Task: estimate the r2SCAN result for the Tm-Pt compound Tm2Pt (Pnma, #62) (remark: 4f levels left out).
Answer: E_hull 0.0 meV/atom, total density of states (TDOS) at EF 0.81 per eV per atom, bare electronic specific heat coefficient γ 5.76 mJ/(mol K²), density 12.51 g cm⁻³ and heat of formation with spin-orbit effects included -1.097 eV atom⁻¹

Task: estimate the r2SCAN result for the Sc-Zn-In compound Sc2ZnIn (P4/mmm, #123).
Answer: E_hull 4 meV/atom, cohesive energy 3.46 eV atom⁻¹, total density of states (TDOS) at EF 0.72 per eV per atom, bare electronic specific heat coefficient γ 6.76 mJ/(mol K²) and density 5.52 g cm⁻³

Q: What does r2SCAN give for Zr2TiNi2Pd2As4 (Pm, #6)?
A: The E_hull is 42 meV/atom, the cohesive energy is 4.92 eV atom⁻¹, the total density of states (TDOS) at EF is 0.16 per eV per atom, the bare electronic specific heat coefficient γ is 4.1 mJ/(mol K²) and the density is 7.87 g cm⁻³.

Task: estimate the r2SCAN result for BiHfGe2O8 (I-4m2, #119).
Answer: E_hull 96 meV/atom, cohesive energy 5.33 eV atom⁻¹, total density of states (TDOS) at EF 0.19 per eV per atom, bare electronic specific heat coefficient γ 5.4 mJ/(mol K²), density 7.39 g cm⁻³ and heat of formation with spin-orbit effects included -2.020 eV atom⁻¹